DFT results

According to PBEsol, harmonic, YPd2Ge2 [I4/mmm] (element: Ge) has a one-dimensional root mean square displacement of germanium atoms at 298 K (PBEsol) of 0.092 Å.

According to PBEsol, harmonic, ZrGe [Cmcm] (element: Ge) has a one-dimensional root mean square displacement of germanium atoms at 298 K (PBEsol) of 0.072 Å.

According to PBEsol, harmonic, Pd2PaGe2 [No. 139] (element: Ge) has a one-dimensional root mean square displacement of germanium atoms at 298 K (PBEsol) of 0.097 Å.